DFT results

crystal, space group, functional, result
rhombohedral ordered YSc0.5Ga0.5N2, "R-3m, no. 166", PET-OMat-S (machine-learned potential), "unit cell volume (hexagonal axes, 24 atoms) 304.0 Å³; volume per atom 12.67 Å³"
tetragonal VCo4Ga3, "I4/mmm, no. 139", PBEsol, conventional cell volume 183.7 Å³; number of atoms in the cell 16; volume per atom 11.48 Å³
KGaPH, P3m1, r²SCAN+rVV10, cell volume V (Z = 1) 78.20 Å³
hexagonal Sr2Au6Ge3, "P-62m, no. 189", r2SCAN, cell volume V (Z = 1) 239.9 Å³
antiperovskite Co3InN, -, PBEsol, unit cell volume (5 atoms) 54.51 Å³
tetragonal Fe4Co5, "I4/mmm, no. 139", PBEsol, cell volume 196.6 Å³; number of formula units Z 2
monoclinic NbS2, "C2/m, no. 12", LDA, unit-cell volume (6 atoms) 106.8 Å³
A15 V3Ga, -, GAM, cell volume V (Z = 2) 109.8 Å³